Computed values

Q: What does DFT (r2SCAN) give for Sc6GaAs2 in P-62m?
A: The unscreened plasma energy of the conduction electrons is 1.75 eV, the minimum unscreened plasma energy over polarizations is 1.43 eV, the energy of the lowest plasmon mode is 15.55 eV, the solar energy absorption of an opaque layer is 55 %, the daylight transmittance of a 10 nm film is 31 % and the energy width ΔE of the hyperbolic window is 0.00 eV.

Task: estimate the DFT (r2SCAN) result for Mg<sub>6</sub>Sb<sub>2</sub>N in Fm-3m, no. 225.
Answer: unscreened plasma energy of the conduction electrons 3.43 eV, energy of the lowest plasmon mode 13.67 eV, solar energy absorption of an opaque layer 51 %, daylight transmittance of a 10 nm film 27 % and interband ε<sub>2</sub> averaged over 800–2500 nm 15

Q: What does DFT (r2SCAN) give for Pd<sub>8</sub>Ag<sub>2</sub>Al in C2/m, no. 12?
A: The unscreened plasma energy of the conduction electrons is 4.19 eV, the minimum unscreened plasma energy over polarizations is 3.60 eV, the plasmonic quality factor −ε<sub>1</sub>/ε<sub>2</sub> at 633 nm is 0.49, the solar energy absorption of an opaque layer is 33 %, the daylight transmittance of a 10 nm film is 25 % and the energy width ΔE of the hyperbolic window is 0.00 eV.

Q: What does DFT (r2SCAN) give for ScNi<sub>2</sub>Zn<sub>3</sub> in P6/mmm, no. 191?
A: The unscreened plasma energy of the conduction electrons is 5.74 eV, the minimum unscreened plasma energy over polarizations is 5.04 eV, the energy of the lowest plasmon mode is 5.48 eV, the plasmonic quality factor −ε<sub>1</sub>/ε<sub>2</sub> at 633 nm is 0.17, the solar energy absorption of an opaque layer is 37 % and the daylight transmittance of a 10 nm film is 31 %.

Task: estimate the r2SCAN+rVV10 result for La<sub>4</sub>AsTe<sub>3</sub> in Cmmm, no. 65.
Answer: unscreened plasma energy of the conduction electrons 3.21 eV, minimum unscreened plasma energy over polarizations 3.09 eV, energy of the lowest plasmon mode 10.44 eV, solar energy absorption of an opaque layer 58 %, daylight transmittance of a 10 nm film 69 % and energy width ΔE of the hyperbolic window 0.00 eV

Task: estimate the DFT (r2SCAN) result for MgIr<sub>2</sub>Zn<sub>3</sub>Ge<sub>2</sub> in P3m1, no. 156.
Answer: unscreened plasma energy of the conduction electrons 5.32 eV, minimum unscreened plasma energy over polarizations 1.52 eV, energy of the lowest plasmon mode 17.68 eV, solar energy absorption of an opaque layer 49 %, daylight transmittance of a 10 nm film 33 % and energy width ΔE of the hyperbolic window 0.46 eV

Q: What does DFT (r2SCAN) give for Mg<sub>5</sub>PdIn<sub>6</sub> in Immm, no. 71?
A: The unscreened plasma energy of the conduction electrons is 7.46 eV, the minimum unscreened plasma energy over polarizations is 7.21 eV, the energy of the lowest plasmon mode is 11.69 eV, the plasmonic quality factor −ε<sub>1</sub>/ε<sub>2</sub> at 633 nm is 0.92, the solar energy absorption of an opaque layer is 19 % and the daylight transmittance of a 10 nm film is 16 %.

Task: estimate the DFT (r2SCAN) result for low-temperature LaIr<sub>2</sub>Si<sub>2</sub>.
Answer: unscreened plasma energy of the conduction electrons 4.11 eV, minimum unscreened plasma energy over polarizations 3.32 eV, energy of the lowest plasmon mode 15.22 eV, solar energy absorption of an opaque layer 51 %, daylight transmittance of a 10 nm film 31 % and energy width ΔE of the hyperbolic window 0.00 eV

Task: estimate the DFT (r2SCAN) result for La<sub>2</sub>RhSn<sub>3</sub> in Cm, no. 8.
Answer: unscreened plasma energy of the conduction electrons 2.52 eV, minimum unscreened plasma energy over polarizations 2.23 eV, energy of the lowest plasmon mode 12.86 eV, plasmonic quality factor −ε<sub>1</sub>/ε<sub>2</sub> at 633 nm 0.05, solar energy absorption of an opaque layer 45 % and daylight transmittance of a 10 nm film 26 %

Task: estimate the DFT (r2SCAN) result for MgHfCo4 in F-43m.
Answer: unscreened plasma energy of the conduction electrons 3.94 eV, energy of the lowest plasmon mode 8.73 eV, plasmonic quality factor −ε<sub>1</sub>/ε<sub>2</sub> at 633 nm 0.32, solar energy absorption of an opaque layer 36 %, daylight transmittance of a 10 nm film 24 % and interband ε<sub>2</sub> averaged over 800–2500 nm 56

Q: What does DFT (r2SCAN) give for Sr2Pt4Si2As in I-4m2?
A: The unscreened plasma energy of the conduction electrons is 2.87 eV, the minimum unscreened plasma energy over polarizations is 1.88 eV, the energy of the lowest plasmon mode is 14.26 eV, the plasmonic quality factor −ε<sub>1</sub>/ε<sub>2</sub> at 633 nm is 0.12, the solar energy absorption of an opaque layer is 47 % and the daylight transmittance of a 10 nm film is 35 %.

Task: estimate the DFT (r2SCAN) result for YRh<sub>3</sub>In<sub>2</sub> in P-3m1, no. 164.
Answer: unscreened plasma energy of the conduction electrons 2.93 eV, minimum unscreened plasma energy over polarizations 2.19 eV, energy of the lowest plasmon mode 13.29 eV, solar energy absorption of an opaque layer 46 %, daylight transmittance of a 10 nm film 27 % and energy width ΔE of the hyperbolic window 0.00 eV

Task: estimate the DFT (r2SCAN) result for MgCuZn11 in C2/m.
Answer: unscreened plasma energy of the conduction electrons 7.01 eV, minimum unscreened plasma energy over polarizations 6.62 eV, energy of the lowest plasmon mode 12.05 eV, plasmonic quality factor −ε<sub>1</sub>/ε<sub>2</sub> at 633 nm 0.92, solar energy absorption of an opaque layer 19 % and daylight transmittance of a 10 nm film 13 %

Task: estimate the DFT (r2SCAN) result for Pd<sub>4</sub>Al<sub>3</sub> in R-3, no. 148.
Answer: unscreened plasma energy of the conduction electrons 5.98 eV, minimum unscreened plasma energy over polarizations 5.67 eV, energy of the lowest plasmon mode 16.99 eV, plasmonic quality factor −ε<sub>1</sub>/ε<sub>2</sub> at 633 nm 1.3, solar energy absorption of an opaque layer 28 % and daylight transmittance of a 10 nm film 50 %

Q: What does r2SCAN+rVV10 give for Sc<sub>5</sub>Te<sub>6</sub> in C2/m, no. 12?
A: The unscreened plasma energy of the conduction electrons is 3.50 eV, the minimum unscreened plasma energy over polarizations is 3.22 eV, the energy of the lowest plasmon mode is 17.01 eV, the solar energy absorption of an opaque layer is 63 %, the daylight transmittance of a 10 nm film is 55 % and the energy width ΔE of the hyperbolic window is 0.00 eV.